First-principles data

PdNa₂Cl₆ in #148 by r2SCAN+rVV10 → unit cell volume (hexagonal axes, 27 atoms) 617.0 Å³
Ag4TeS7 in P1 by GGA-PBEsol → unit cell volume 257.0 Å³, number of atoms in the cell 12
Nb2S3Te in Pmn21 by PBE+D3(BJ) → unit cell volume (12 atoms) 247.0 Å³
MgSb₂Po₂I₄ in #156 by HSE06+D3 → unit cell volume 310.1 Å³, number of formula units Z 1
NbAs₂ in #12 by PET-OMAD-S (machine-learned potential) → unit cell volume 213.2 Å³, number of atoms in the cell 12
Au₂Ta in #139 by r2SCAN+rVV10 → unit cell volume 102.5 Å³, number of formula units Z 2, volume per atom 17.08 Å³
Sc₂GeTe in #194 by optPBE-vdW → unit cell volume (8 atoms) 189.5 Å³, volume per atom 23.69 Å³
AlNbTi in #194 by SCAN+rVV10 → unit cell volume 99.35 Å³, number of formula units Z 2, volume per atom 16.56 Å³
Ca2AgBiSe4 in P2/m by r2SCAN+rVV10 → unit cell volume 203.2 Å³, number of atoms in the cell 8, volume per atom 25.40 Å³
TaTi3C2 in P-3m1 by MACE-MPA-0 (machine-learned potential) → unit cell volume (12 atoms) 159.9 Å³, volume per atom 13.32 Å³
SrSi₂B₂O₈ in #62 by r²SCAN → unit cell volume 577.7 Å³, number of atoms in the cell 52
chalcopyrite ZnGeN₂ by HSEsol → unit cell volume (16 atoms) 177.3 Å³
InZnF₆ in #148 by r²SCAN → unit cell volume (hexagonal axes) 313.9 Å³, number of atoms in the cell 24
D019 SnTi₃ by GGA-PBEsol → unit cell volume 138.7 Å³, number of atoms in the cell 8
Mg3SiTe in P63mc by r2SCAN+rVV10 → unit cell volume (Z = 4) 514.2 Å³
GaIn₃SeS₃ in #6 by PET-OMat-S (machine-learned potential) → unit cell volume (8 atoms) 218.1 Å³
SiSn in Amm2 by HSE → unit cell volume 432.9 Å³, number of formula units Z 8
rock-salt YbSe in Fm-3m by DFT-LDA → unit cell volume (Z = 4) 180.3 Å³
WTiNaKN₄ in #82 by GGA-PBEsol → unit cell volume 255.0 Å³, number of formula units Z 2
PrRuSn in Pnma by r²SCAN → unit cell volume (Z = 4) 275.2 Å³
SrBa₂Ge₂ in #148 by r²SCAN → unit cell volume (hexagonal axes) 1652 Å³, number of formula units Z 9
B4N3P in Pmm2 by GFN1-xTB (tight binding) → unit cell volume 82.29 Å³, number of atoms in the cell 8
Bi₂GeTe₄ in #166 by r2SCAN+rVV10 → unit cell volume (hexagonal axes, 21 atoms) 689.0 Å³
GaCuSe₂ in #156 by HSE → unit cell volume 89.68 Å³, number of atoms in the cell 4